NaLi3SiO4 (space group I41/a), O vacancy, site 16f at 0.1 0.41 0.45
functional: r2SCAN with HSE06 band edges
remark: further charges may be stable
Franck–Condon relaxation energy on electron trapping by the +1 charge state: 1.50 eV
average phonon energy ⟨ħω⟩ for electron trapping at a defect of charge +1: 71 meV
S (Huang–Rhys, lower bound) for e⁻ capture at q = +1: 21.2

YAl3N4 (space group Cm), interstitial Ni
functional: HSE06
remark: further charges may be stable
relaxation energy for hole capture in charge state 0: 0.62 eV
average phonon energy ⟨ħω⟩ for hole trapping at a defect of charge 0: 72 meV
lower bound to the Huang-Rhys S factor for hole capture at a centre in charge state 0: 8.5
spectral width of the emission at T = 300 K (h⁺ capture, initial q = 0): 0.53 eV